Simulation summary

| crystal | symmetry | case | theory | remark | result | experiment |
|---|---|---|---|---|---|---|
| hexagonal Sc₆RuP₂ | No. 189 | - | DFT (PBEsol) | - | frequency of the lowest Γ-point optical mode (negative values denote imaginary frequencies) 63.79 cm⁻¹ | - |
| rhombohedral RbNa₂SbF₆ | No. 146 | - | DFT (r2SCAN) | - | basal-plane hole effective mass 10 m_0; hole effective mass along c 6.9 m_0 | - |
| Li2AgIrCl6 | P-3m1 | - | DFT (LDA) | - | electron effective mass m* 1.20 m_0 | - |
| zinc blende GaAs | - | diffusion of the Mg_Ga-Va_Ga complex, net charge -4 | RPA+ on HSE06's orbitals | The guest and the vacancy have formal charges of one sign, so they may repel, and be kept together only by the definition; In r2SCAN a form with the empty site further from the guest, or the host further rearranged, lies up to 0.2 eV below the lowest compact form; The r2SCAN search in 216 sites also met a path whose top is at only about 1.8 eV; this method missed its lab check | Em (3D) 2.10 eV | - |
| rhombohedral Mg₂P₂Se₆ | No. 148 | Hᵢ | r2SCAN+rVV10 with HSE06 band edges | - | ε(+/−) − Ev 1.32 eV; Ec − ε(+/−) 1.69 eV | - |
| tetragonal Ag₂ZnSn | No. 123 | - | DFT (r2SCAN) | - | Ag 4d orbital occupancy per atom 9.9; Ag 4d-band center vs. EF (occupied states) -5.11 eV; Zn 3d orbital occupancy per atom 10; Zn 3d-band center vs. EF (occupied states) -7.75 eV; Sn 5s orbital occupancy per atom 1.6; Sn 5s-band center vs. EF (occupied states) -7.08 eV | - |
| monoclinic LaMg₃Ir₂ | No. 12 | - | DFT (r2SCAN) | - | shortest Ir–Ir distance 2.50 Å; nearest-neighbour bond length d(Mg–Ir) 2.64 Å; nearest-neighbour bond length d(La–Ir) 3.03 Å | - |
| ZrS₂/MoS₂ vdW heterojunction | - | - | r2SCAN+rVV10 with HSE06 band edges | - | electron barrier from the bottom layer into the top layer -0.825 eV | - |
| rhombohedral BaAu₆Ga | No. 166 | - | DFT (r2SCAN) | - | DOS at EF 0.23 per eV per atom | - |
| Li2MnCr3O8 | C2/m | - | r2SCAN+U | - | saturation magnetic polarisation Js 0.42 T; DOS spin polarization at EF 96 % | - |
| BaSrZn2In2 | P-3m1 | - | DFT (r2SCAN) | - | DOS at EF 0.37 per eV per atom | - |
| cubic Cs₂LiTlCl₆ | No. 225 | - | hybrid DFT (HSE06) | - | theoretical bandgap 2.9 eV | - |
| monoclinic Er₂SiO₅ | No. 14 | - | DFT (r2SCAN) | - | D_calc 7.57 g/cm3; energy above the convex hull of competing phases 14 meV/atom | Er2SiO5 (C2/c): density = 6.8 g/cm³ |
| TaNb2Au2 | I4/mmm | - | DFT (r2SCAN) | - | stiffness coefficient c11 255 GPa; stiffness coefficient c12 180 GPa; stiffness coefficient c13 147 GPa; stiffness coefficient c33 285 GPa; stiffness coefficient c44 69.7 GPa; stiffness coefficient c66 101 GPa | - |
| monoclinic GaAsO₄·H₂O | No. 15 | - | DFT (r2SCAN) | - | formation energy from the elements -1.5 eV per atom | - |
| monoclinic RhGe₂Te₂Se₂ | No. 12 | - | r2SCAN+rVV10 | - | reflectivity for light of wavelength 450 nm 42 %; reflectivity for light of wavelength 550 nm 44 %; reflectivity for light of wavelength 633 nm 47 %; reflectivity for light of wavelength 650 nm 46 % | - |